Sb(TeO3)Cl (Pnma) | HSE06 hybrid DFT | calculated band gap Eg: 4.48 eV